Calculated properties

r²SCAN predicts that K2CdNpO6 (space group Fm-3m) has a ΔE$_{hull}$ of 101 meV atom⁻¹, an E$_{coh}$ of 4.48 eV per atom, a DOS(E$_{F}$) of 0.45 per eV per atom, a Sommerfeld constant without mass enhancement of 10.6 mJ/(mol K²), a density of 5.77 g/cm3 and an E$_{form}$ (SOC) of -2.121 eV per atom. r2SCAN+rVV10 predicts that CuGaTeSe (space group R3m, rhombohedral) has an isochoric heat capacity C$_{V}$ at T = 50 K of 38.8 J/(mol K), an isochoric heat capacity C$_{V}$ at T = 100 K of 71.6 J/(mol K), an isochoric heat capacity C$_{V}$ at T = 200 K of 90.8 J/(mol K), an isochoric heat capacity C$_{V}$ at T = 298 K of 95.6 J/(mol K), an isochoric heat capacity C$_{V}$ at T = 600 K of 98.8 J/(mol K) and an isochoric heat capacity C$_{V}$ at T = 1000 K of 99.2 J/(mol K). PBEsol+DMFT gives SrLaCo$_{2}$N$_{2}$ (space group P$\bar{4}$m2, tetragonal) an electronic heat capacity coefficient of 42.048 mJ/(mol K²). r²SCAN predicts that Ni$_{2}$Rh$_{2}$GeSi (space group P4mm, tetragonal) has a ΔE$_{hull}$ of 34 meV atom⁻¹, an E$_{coh}$ of 5.33 eV per atom, a DOS(E$_{F}$) of 0.71 per eV per atom, a Sommerfeld constant without mass enhancement of 10.08 mJ/(mol K²) and a density of 9.38 g/cm3.